TiK3Cl6 (R-3, #148) by DFT-PBEsol (remark: another spin order may be lower) → magnetic moment per formula unit 1.0 μB
anti-ThCr2Si2-type BiLa2O2 by DFT-r2SCAN → net moment 0.00 μB/formula unit
nitrate of soda (NaNO3) (C2/c, #15) by DFT-r2SCAN → total magnetic moment per formula unit 0.00 μB
ZnRh6Fe (P4/mmm, #123) by DFT-r2SCAN → magnetic moment 0.00 μB per formula unit